| Compound | Symmetry | Method | Result |
|---|---|---|---|
| V$_{2}$Si$_{2}$O$_{7}$ | Fd$\bar{3}$m | r²SCAN+U | average volume of vanadium atoms by Bader partitioning 8.2 Å³; average volume of silicon atoms by Bader partitioning 2.4 Å³; average volume of oxygen atoms by Bader partitioning 10.5 Å³ |
| Sc3PdAl12 | P4/mmm | DFT-r2SCAN | average volume of scandium atoms by Bader partitioning 11.5 Å³; average volume of palladium atoms by Bader partitioning 23.4 Å³; average volume of aluminum atoms by Bader partitioning 17.3 Å³ |